First-principles data

When tetragonal Ti2CrAg (space group P4/mmm) is calculated with DFT-r2SCAN, the Curie temperature is 1030 K, the mean field temperature is 1510 K, the Curie Weiss temperature is 1510 K and the magnon bandwidth is 502 meV.
When tetragonal HfVSn4 (space group I4/mcm) is calculated with DFT-r2SCAN, the Curie temperature is 386 K, the mean field temperature is 486 K, the Curie Weiss temperature is 486 K and the magnon bandwidth is 466 meV.
When NaV3Br8 (space group R-3m) is calculated with DFT-r2SCAN, the Curie temperature is 93 K.
When tetragonal TiNb2Sn (space group P4_2/mmc) is calculated with DFT-r2SCAN, the Curie temperature is 144 K, the mean field temperature is 325 K, the Curie Weiss temperature is 325 K and the magnon bandwidth is 304 meV.
When tetragonal V4CrCo (space group P4/mmm) is calculated with DFT-r2SCAN, the Curie temperature is 392 K, the mean field temperature is 678 K, the Curie Weiss temperature is -512 K and the magnon bandwidth is 790 meV.
When rhombohedral PdF3 (space group R-3c) is calculated with DFT-r2SCAN, the Curie temperature is 325 K, the mean field temperature is 498 K, the Curie Weiss temperature is 498 K and the magnon bandwidth is 649 meV. In experiments on PdF3 (LiSbF6 type, R-3), the Curie-Weiss temperature is 13 K. In experiments on PdF3 (R-3), the Curie temperature is 10 K.
We ran DFT-r2SCAN on cubic Co5FeS8 (space group F-43m) and found that its Curie temperature is 207 K, its mean field temperature is 290 K, its Curie Weiss temperature is -257 K, its magnon bandwidth is 56 meV and its spin wave stiffness is 1090 meV Å².
We ran DFT-r2SCAN on BaIrO3 (space group C2/c) and found that its Curie temperature is 172 K, its mean field temperature is 397 K, its Curie Weiss temperature is 252 K and its magnon bandwidth is 669 meV. In the lab, BaIrO3 (phase not stated) shows a Curie temperature of 175 K.
When tetragonal CoFeAlO4 (space group P4_1) is calculated with DFT-r2SCAN, the Curie temperature is 318 K, the mean field temperature is 502 K, the Curie Weiss temperature is -461 K and the magnon bandwidth is 126 meV. When CoFeAlO4 (Fd-3m) is measured, the Curie temperature is 420 K.
We ran DFT-r2SCAN on SrPtRuO6 (space group P312) and found that its Curie temperature is 96 K, its mean field temperature is 129 K, its Curie Weiss temperature is 129 K and its magnon bandwidth is 51 meV.
When monoclinic Ca2ZrVO6 (space group P2_1/c) is calculated with r²SCAN+U, the Curie temperature is 19 K, the mean field temperature is 27 K, the Curie Weiss temperature is 27 K, the magnon bandwidth is 32 meV, the spin wave stiffness is 52 meV Å² and the exchange stiffness is 0.18 pJ/m.
We ran DFT-r2SCAN on rhombohedral NiBO3 (space group R-3c) and found that its Curie temperature is 370 K, its mean field temperature is 525 K, its Curie Weiss temperature is 525 K and its magnon bandwidth is 590 meV.
We ran DFT-r2SCAN on orthorhombic Sr3Y2BiCu3FeO12 (space group Amm2) and found that its Curie temperature is 260 K, its mean field temperature is 564 K and its magnon bandwidth is 400 meV.
When trigonal ZnMnF6 (space group P-31c) is calculated with r²SCAN+U, the Curie temperature is 5.4 K, the mean field temperature is 7.1 K, the Curie Weiss temperature is 7.1 K, the magnon bandwidth is 2.0 meV, the spin wave stiffness is 4.7 meV Å² and the exchange stiffness is 0.06 pJ/m. Experimentally, ZnMnF6 (LiSbF6 type, R-3) has a Curie-Weiss temperature of 6 K. Experimentally, ZnMnF6 (R-3) has a Curie temperature of 9.5 K.
When tetragonal MnAlO4 (space group I4_1md) is calculated with DFT-r2SCAN, the Curie temperature is 348 K, the mean field temperature is 430 K, the Curie Weiss temperature is 430 K and the magnon bandwidth is 164 meV.
When Ti5Fe4Ga (space group P4/mmm) is calculated with DFT-r2SCAN, the Curie temperature is 985 K, the mean field temperature is 1300 K and the Curie Weiss temperature is 1250 K.
We ran DFT-r2SCAN on rhombohedral CaRuO3 (space group R-3c) and found that its Curie temperature is 499 K, its mean field temperature is 702 K, its Curie Weiss temperature is 702 K and its magnon bandwidth is 384 meV. In the lab, CaRuO3 (perovskite, Pnma) shows a Curie-Weiss temperature of -138 K.
When LaY3Ti4O12 (space group Pm) is calculated with r²SCAN+U, the Curie temperature is 42 K, the mean field temperature is 62 K, the Curie Weiss temperature is 62 K, the magnon bandwidth is 61 meV, the spin wave stiffness is 71 meV Å² and the exchange stiffness is 0.48 pJ/m.